First-principles data

Crystal & Symmetry & System & Method & Remark & Result \\
\hline
AgAu$_4$Zn & C2/m & - & DFT-r2SCAN & - & formation energy relative to the convex hull 28 meV/atom; cohesive energy 3.10 eV atom⁻¹; total DOS at the Fermi energy 0.26 per eV per atom; γ$_{bare}$ 3.72 mJ/(mol K²); mass per unit volume 15.7 g/cm³; ΔH$_f$ (incl. SOC) -0.100 eV atom⁻¹ \\
Zr4TiAg & P4/mmm & - & PBEsol+DMFT & - & electronic specific heat coefficient 22.878 mJ/(mol K²) \\
RhAl$_6$Ge$_2$ & P-62m & (10-10) surface plane, 5.8 Å slab & PBEsol+DMFT & - & electronic specific heat coefficient 8.676 mJ/(mol K²) \\
Rb$_2$NiO$_2$ & I4/mmm & - & harmonic phonons (r2SCAN+U, with PBEsol+U's Born charges) & - & first phononic bandgap edge ratio f$_{upper}$/f$_{lower}$ from r2SCAN+U (1 when there is no gap) 1.07; r2SCAN+U ZPE 39.0 meV/atom; vibrational entropy at 298 K (r2SCAN+U) 183.0 J/(mol K); r2SCAN+U harmonic constant-volume heat capacity at 298 K 110.0 J/(mol K) \\
K3Ag2MnCl9 & P-3m1 & - & r2SCAN+U+rVV10 & - & formation energy relative to the convex hull 20 meV/atom; total DOS at the Fermi energy 0.30 per eV per atom; γ$_{bare}$ 10.6 mJ/(mol K²); mass per unit volume 3.11 g/cm³ \\
Y$_2$Mg$_2$O$_5$ & P-3m1 & - & PET-MAD, harmonic, on a structure that the potential relaxed and DFT didn't & - & upper-to-lower edge frequency ratio of the lowest phonon band gap (machine-learning potential, 1 if no gap) 1; zero-point energy from a machine-learned potential 65.2 meV/atom; MLIP vibrational entropy S$_{vib}$ at 298 K 164.7 J/(mol K) \\
Cr3Si & Pm-3n & - & PBEsol+DMFT & - & electronic specific heat coefficient 8.084 mJ/(mol K²) \\
Sc$_5$PdGa$_4$ & P4/mmm & - & PBEsol+DMFT & - & electronic specific heat coefficient 9.29 mJ/(mol K²) \\
VPt3 & Pm-3m & (311) surface, 4.7 Å film & PBEsol+DMFT & - & electronic specific heat coefficient 9.916 mJ/(mol K²) \\
Ge$_3$P$_4$ & P-43m & - & DFT-r2SCAN & - & C$_v$(50 K) 32.9 J/(mol K); C$_v$(100 K) 78.4 J/(mol K); C$_v$(200 K) 133.7 J/(mol K); C$_v$(298 K) 153.3 J/(mol K); C$_v$(600 K) 168.7 J/(mol K); C$_v$(1000 K) 172.2 J/(mol K) \\
SrEu$_2$NpO$_6$ & C2/m & - & r2SCAN+U & - & total DOS at the Fermi energy 1.03 per eV per atom; γ$_{bare}$ 24.2 mJ/(mol K²); mass per unit volume 7.44 g/cm³; Fermi-level DOS including spin-orbit effects 1.17 per eV per atom \\
Sr$_2$RhSn$_2$ & C2/m & - & DFT-r2SCAN & - & formation energy relative to the convex hull 37 meV/atom; cohesive energy 3.81 eV atom⁻¹; total DOS at the Fermi energy 0.51 per eV per atom; γ$_{bare}$ 6.05 mJ/(mol K²); mass per unit volume 5.96 g/cm³; ΔH$_f$ (incl. SOC) -0.702 eV atom⁻¹ \\
FeNi2GaN & P4/mmm & - & DFT-r2SCAN & - & formation energy relative to the convex hull 158 meV/atom; cohesive energy 4.50 eV atom⁻¹; total DOS at the Fermi energy 0.20 per eV per atom; γ$_{bare}$ 2.40 mJ/(mol K²); mass per unit volume 8.00 g/cm³ \\
La$_5$GaSe$_8$ & I-4 & - & r2SCAN+rVV10 & - & vibrational entropy at 50 K 87 J/(mol K); vibrational entropy at 100 K 241 J/(mol K); vibrational entropy at 200 K 454 J/(mol K); vibrational entropy at 298 K 587 J/(mol K); vibrational entropy at 600 K 827 J/(mol K); vibrational entropy at 1000 K 1005 J/(mol K) \\
BaCu$_3$P$_3$ & Pm-3n & - & DFT-r2SCAN & - & formation energy relative to the convex hull 68 meV/atom; cohesive energy 3.88 eV atom⁻¹; total DOS at the Fermi energy 0.45 per eV per atom; γ$_{bare}$ 7.42 mJ/(mol K²); mass per unit volume 5.30 g/cm³ \\
Th3P4-type Nd$_3$Te$_4$ & - & - & r2SCAN+rVV10 & - & vibrational entropy at 50 K 63.7 J/(mol K); vibrational entropy at 100 K 152.6 J/(mol K); vibrational entropy at 200 K 263.9 J/(mol K); vibrational entropy at 298 K 331.8 J/(mol K); vibrational entropy at 600 K 452.9 J/(mol K); vibrational entropy at 1000 K 541.8 J/(mol K) \\
Ag$_2$Cr$_2$SnS$_6$ & C2/m & - & DFT-r2SCAN & - & vibrational entropy at 50 K 51 J/(mol K); vibrational entropy at 100 K 118 J/(mol K); vibrational entropy at 200 K 243 J/(mol K); vibrational entropy at 298 K 336 J/(mol K); vibrational entropy at 600 K 517 J/(mol K); vibrational entropy at 1000 K 654 J/(mol K) \\
Mg$_2$Zn$_{17}$ & R-3m & - & DFT-r2SCAN & - & formation energy relative to the convex hull 39 meV/atom; cohesive energy 1.51 eV atom⁻¹; total DOS at the Fermi energy 0.26 per eV per atom; γ$_{bare}$ 11.6 mJ/(mol K²); mass per unit volume 6.66 g/cm³ \\
CaAlGe & Pnma & - & DFT-r2SCAN & - & formation energy relative to the convex hull 60 meV/atom; cohesive energy 3.69 eV atom⁻¹; total DOS at the Fermi energy 0.31 per eV per atom; γ$_{bare}$ 2.19 mJ/(mol K²); mass per unit volume 3.56 g/cm³ \\
hafnium disulfide (HfS$_2$) & R-3m & - & r2SCAN+rVV10 & - & vibrational entropy at 50 K 11.4 J/(mol K); vibrational entropy at 100 K 29.7 J/(mol K); vibrational entropy at 200 K 63.9 J/(mol K); vibrational entropy at 298 K 89.7 J/(mol K); vibrational entropy at 600 K 139.2 J/(mol K); vibrational entropy at 1000 K 176.7 J/(mol K) \\
yttrium monosilicide (YSi) & P2$_1$/m & - & PET-OMAD-S (machine-learned potential) & - & linear CTE α$_{avg}$ (300 K) 8.990 ×10⁻⁶ K⁻¹; macroscopic Grüneisen parameter at 300 K 1.327; Cp (300 K) 45.96 J/(mol K); entropy (298.15 K) 55.92 J/(mol K) \\
PdNi & P3m1 & (11-20) surface, 4.0 Å film & PBEsol+DMFT & - & electronic specific heat coefficient 48.74 mJ/(mol K²) \\
Ta$_{69}$Ti$_{21}$Zr$_{10}$ metallic glass & - & - & DFT-r2SCAN & a learned potential made the glass; some cells are partly ordered & D(E$_F$) 0.99 per eV per atom; bare band specific-heat coefficient γ$_b$ 2.8 ×10⁻⁴ k_B/K per atom \\
hafnium monosilicide (HfSi) & Fm-3m & - & DFT-PBEsol & - & linear CTE α$_{avg}$ (300 K) 6.932 ×10⁻⁶ K⁻¹; macroscopic Grüneisen parameter at 300 K 1.329; Cp (300 K) 45.10 J/(mol K); entropy (298.15 K) 58.34 J/(mol K) \\